Simulation summary

Ag2ZnI4 in I-4; r2SCAN meta-GGA; unit cell volume (14 atoms): 502.7 Å³
HgZnSSe in P3m1; DFT (PBEsol); unit cell volume (4 atoms): 94.87 Å³
TiSn2 in I4/mcm; r2SCAN meta-GGA; unit cell volume (Z = 4): 279.7 Å³; volume per atom: 23.31 Å³
rhombohedral SnZnSeTe in R3m; DFT (PBEsol); unit cell volume (hexagonal axes): 292.0 Å³; number of formula units Z: 3; volume per atom: 24.33 Å³